First-principles data

We ran r2SCAN on LaIrZn (P6̄2m) and found that its elastic shear modulus is 31 GPa and its Young's modulus (Y) is 84 GPa. We ran r2SCAN on normal spinel magnesium aluminate and found that its elastic shear modulus is 107 GPa and its Young's modulus (Y) is 272 GPa. Experimentally, MgAl2O4 (Fd-3m) has a shear modulus of 108.3 GPa (spinel, 298 K) and a Young's modulus of 260 GPa (spinel, typical, dense ceramic). We ran r2SCAN on Ni₂HfO₄ (I4₁/a) and found that its elastic shear modulus is 100 GPa and its Young's modulus (Y) is 264 GPa. When MgAuGa (P6̄2m) (spin-unpolarized) is calculated with r2SCAN, the elastic shear modulus is 34 GPa and the Young's modulus (Y) is 90 GPa.